DFT results

As2 Ba2 Li1 Na1 (space group P-62m, hexagonal)
functional: DFT-PBE
cell volume V: 532.4 Å³
number of formula units Z: 3